First-principles data

We ran r²SCAN+rVV10 with HSE06 band edges on Eu on In's site in InAlSb2 (R3m) (in the growth that favours it most) (remark: further charges may be stable) and found that its formation energy with Fermi level at valence band top (charge 0) is 2.15 eV, its formation energy with Fermi level at valence band top (charge -1) is 2.43 eV and its formation energy with Fermi level at valence band top (charge -2) is 4.12 eV.
When Vac(Ga) in Ga2SbSe4 (P4/nnc) (site 4d at 0.25 0.75 0, in the growth that favours it most) is calculated with r²SCAN+rVV10 with HSE06 band edges, the formation energy with Fermi level at valence band top (charge -1) is 3.25 eV and the formation energy with Fermi level at valence band top (charge -3) is 4.24 eV.
When S vacancy in RhSnS (P21/c) (in the growth that favours it most) is calculated with r²SCAN with HSE06 band edges (remark: further charges may be stable), the formation energy with Fermi level at valence band top (charge +2) is 2.57 eV, the formation energy with Fermi level at valence band top (charge +1) is 2.25 eV, the formation energy with Fermi level at valence band top (charge 0) is 2.06 eV and the formation energy with Fermi level at valence band top (charge -2) is 2.90 eV.
We ran r²SCAN+rVV10 with HSE06 band edges on interstitial In in BaIn2Se4 (Fddd) (in the growth that favours it most) (remark: further charges may be stable) and found that its formation energy with Fermi level at valence band top (charge +3) is -1.70 eV, its formation energy with Fermi level at valence band top (charge +2) is -1.38 eV and its formation energy with Fermi level at valence band top (charge +1) is -1.14 eV.
We ran r²SCAN with HSE06 band edges on Cl(O) in FrSc(SeO4)2 (P-3) (site 2d at 1/3 2/3 0.13, in equilibrium with the phases into which the crystal would decompose) and found that its formation energy with Fermi level at valence band top (charge +1) is -0.65 eV, its formation energy with Fermi level at valence band top (charge 0) is 1.77 eV and its formation energy with Fermi level at valence band top (charge -1) is 4.84 eV.
When Mg(Sc) in scandium indium sulfide (ScInS3) (Cmc21) (in the growth that favours it most) is calculated with r²SCAN+rVV10 with HSE06 band edges, the formation energy with Fermi level at valence band top (charge +1) is 1.11 eV, the formation energy with Fermi level at valence band top (charge 0) is 1.18 eV and the formation energy with Fermi level at valence band top (charge -1) is 1.42 eV.
When Tm(Hg) in Ag2HgGeS4 (Pc) (in the growth that favours it most) is calculated with r²SCAN with HSE06 band edges, the formation energy with Fermi level at valence band top (charge +1) is -0.18 eV, the formation energy with Fermi level at valence band top (charge 0) is 1.35 eV and the formation energy with Fermi level at valence band top (charge -1) is 3.28 eV.
We ran r²SCAN with HSE06 band edges on Al(C) in Si2(CN2)N2 (Aea2) (in equilibrium with the phases into which the crystal would decompose) and found that its formation energy with Fermi level at valence band top (charge +2) is 3.52 eV, its formation energy with Fermi level at valence band top (charge +1) is 4.18 eV, its formation energy with Fermi level at valence band top (charge 0) is 5.55 eV and its formation energy with Fermi level at valence band top (charge -1) is 7.90 eV.
When F(O) in strontium hafnium oxide (Sr2Hf3O8) (C2/m) (site 8j at 0.1 0.22 0.89, in the growth that favours it most) is calculated with r²SCAN with HSE06 band edges (remark: further charges may be stable), the formation energy with Fermi level at valence band top (charge +1) is -4.07 eV, the formation energy with Fermi level at valence band top (charge 0) is 1.06 eV and the formation energy with Fermi level at valence band top (charge -1) is 7.30 eV.
We ran r²SCAN with HSE06 band edges on Al on Zn's site in wurtzite ZnSe (P63mc) (in the growth that favours it most) and found that its formation energy with Fermi level at valence band top (charge +1) is -1.48 eV and its formation energy with Fermi level at valence band top (charge 0) is 0.95 eV.
When Vac(O) in cadmium zinc oxide (CdZn3O4) (Pmn21) (site 2a at 0 0.8 0.13, in the growth that favours it most) is calculated with r²SCAN with HSE06 band edges (remark: further charges may be stable), the formation energy with Fermi level at valence band top (charge +2) is -1.75 eV, the formation energy with Fermi level at valence band top (charge +1) is -0.22 eV and the formation energy with Fermi level at valence band top (charge 0) is 1.02 eV.
We ran r²SCAN with HSE06 band edges on La(Ca) in K2NiF4-type Ca2SiO4 (in the growth that favours it most) (remark: further charges may be stable) and found that its formation energy with Fermi level at valence band top (charge +1) is -2.94 eV and its formation energy with Fermi level at valence band top (charge -1) is 8.52 eV.
We ran r²SCAN with HSE06 band edges on N on O's site in RbYO2 (R-3m) (in the growth that favours it most) and found that its formation energy with Fermi level at valence band top (charge +2) is 0.19 eV, its formation energy with Fermi level at valence band top (charge +1) is 0.86 eV, its formation energy with Fermi level at valence band top (charge 0) is 2.28 eV and its formation energy with Fermi level at valence band top (charge -1) is 4.77 eV.
We ran r²SCAN+rVV10 with HSE06 band edges on Se(Te) in Cu2HgGeTe2Se2 (C2) (in the growth that favours it most) and found that its formation energy with Fermi level at valence band top (charge 0) is 0.09 eV.
We ran r²SCAN+rVV10 with HSE06 band edges on B(Ge) in In2GeSe (I-42d) (in the growth that favours it most) and found that its formation energy with Fermi level at valence band top (charge 0) is 1.95 eV and its formation energy with Fermi level at valence band top (charge -1) is 1.99 eV.
We ran r²SCAN+rVV10 with HSE06 band edges on H(i) in cesium lithium scandium chloride (Cs2LiScCl6) (R-3m) (in the growth that favours it most) and found that its formation energy with Fermi level at valence band top (charge +1) is -0.96 eV, its formation energy with Fermi level at valence band top (charge 0) is 3.33 eV and its formation energy with Fermi level at valence band top (charge -1) is 6.74 eV.
When a vanadium-on-calcium antisite in calcium vanadium oxide (CaV2O6) (C2/m) (in the growth that favours it most) is calculated with r²SCAN with HSE06 band edges, the formation energy with Fermi level at valence band top (charge +3) is -5.72 eV, the formation energy with Fermi level at valence band top (charge +2) is -4.51 eV, the formation energy with Fermi level at valence band top (charge +1) is -2.42 eV, the formation energy with Fermi level at valence band top (charge 0) is 0.74 eV and the formation energy with Fermi level at valence band top (charge -1) is 4.48 eV.
When Al vacancy in ScAlN2 (Pmc21) (in the growth that favours it most) is calculated with r²SCAN with HSE06 band edges, the formation energy with Fermi level at valence band top (charge +3) is 2.54 eV, the formation energy with Fermi level at valence band top (charge +2) is 3.59 eV, the formation energy with Fermi level at valence band top (charge +1) is 4.44 eV, the formation energy with Fermi level at valence band top (charge 0) is 5.86 eV, the formation energy with Fermi level at valence band top (charge -2) is 9.34 eV and the formation energy with Fermi level at valence band top (charge -3) is 11.32 eV.
We ran r²SCAN+rVV10 with HSE06 band edges on O(As) in barium strontium arsenide (Ba2SrAs4) (Fdd2) (site 16b at 0.09 0.33 1.0, in the growth that favours it most) (remark: further charges may be stable) and found that its formation energy with Fermi level at valence band top (charge +1) is 1.29 eV, its formation energy with Fermi level at valence band top (charge 0) is 2.05 eV and its formation energy with Fermi level at valence band top (charge -1) is 2.65 eV.
When Vac(Ca) in Ca2TiSnSi2O10 (P-1) (in the growth that favours it most) is calculated with r²SCAN with HSE06 band edges, the formation energy with Fermi level at valence band top (charge +1) is 3.38 eV, the formation energy with Fermi level at valence band top (charge -1) is 5.09 eV and the formation energy with Fermi level at valence band top (charge -2) is 6.92 eV.
When Sb(Te) in RhGeTe3 (R-3) (in the growth that favours it most) is calculated with r²SCAN+rVV10 with HSE06 band edges, the formation energy with Fermi level at valence band top (charge 0) is 1.22 eV and the formation energy with Fermi level at valence band top (charge -1) is 1.30 eV.
We ran r²SCAN with HSE06 band edges on C on N's site in Hf3O3N2 (Cmcm) (in the growth that favours it most) and found that its formation energy with Fermi level at valence band top (charge 0) is 3.31 eV and its formation energy with Fermi level at valence band top (charge -1) is 4.72 eV.
We ran r²SCAN+rVV10 with HSE06 band edges on Y(i) in yttrium selenide (Y2Se3) (Fddd) (in the growth that favours it most) (remark: further charges may be stable) and found that its formation energy with Fermi level at valence band top (charge +3) is -5.26 eV, its formation energy with Fermi level at valence band top (charge +2) is -3.48 eV, its formation energy with Fermi level at valence band top (charge +1) is -1.50 eV and its formation energy with Fermi level at valence band top (charge 0) is 0.54 eV.
We ran r²SCAN with HSE06 band edges on interstitial Zn in MgZn3O4 (Cm) (in the growth that favours it most) (remark: further charges may be stable) and found that its formation energy with Fermi level at valence band top (charge +2) is -1.86 eV and its formation energy with Fermi level at valence band top (charge 0) is 4.01 eV.
We ran r²SCAN with HSE06 band edges on Bi(Sr) in ferroelectric SrBi2Ta2O9 (in the growth that favours it most) (remark: further charges may be stable) and found that its formation energy with Fermi level at valence band top (charge +1) is -2.53 eV.
When Tm(Hg) in mercury zinc sulfide (HgZnS2) (Pmn21) (in the growth that favours it most) is calculated with r²SCAN with HSE06 band edges, the formation energy with Fermi level at valence band top (charge +1) is -0.13 eV, the formation energy with Fermi level at valence band top (charge 0) is 1.35 eV and the formation energy with Fermi level at valence band top (charge -1) is 3.60 eV.
When S(P) in strontium calcium phosphide (Sr2CaP2) (Ibam) (in the growth that favours it most) is calculated with r²SCAN+rVV10 with HSE06 band edges (remark: further charges may be stable), the formation energy with Fermi level at valence band top (charge +1) is -0.44 eV.
When Cl(O) in pyrochlore La2Hf2O7 (site 48f at 0.42 0.12 0.12, in the growth that favours it most) is calculated with r²SCAN with HSE06 band edges, the formation energy with Fermi level at valence band top (charge +1) is -2.41 eV.
When Ag on Ga's site in chalcopyrite AgGaSe2 (I-42d) (in the growth that favours it most) is calculated with r²SCAN with HSE06 band edges (remark: further charges may be stable), the formation energy with Fermi level at valence band top (charge -1) is 1.57 eV and the formation energy with Fermi level at valence band top (charge -2) is 2.62 eV.
When Ba on Rb's site in Rb2Mg5As4 (Cmcm) (in the growth that favours it most) is calculated with r²SCAN+rVV10 with HSE06 band edges, the formation energy with Fermi level at valence band top (charge +1) is -0.92 eV and the formation energy with Fermi level at valence band top (charge 0) is 1.16 eV.
We ran r²SCAN with HSE06 band edges on N(O) in barium magnesium oxide (BaMgO2) (P4/nmm) (site 2c at 0.25 0.25 0.66, in the growth that favours it most) and found that its formation energy with Fermi level at valence band top (charge 0) is 1.23 eV and its formation energy with Fermi level at valence band top (charge -1) is 3.75 eV.
When S vacancy in 1T-PtS2 (P-3m1) (in the growth that favours it most) is calculated with r²SCAN+rVV10 with HSE06 band edges, the formation energy with Fermi level at valence band top (charge 0) is 1.80 eV and the formation energy with Fermi level at valence band top (charge -1) is 2.62 eV.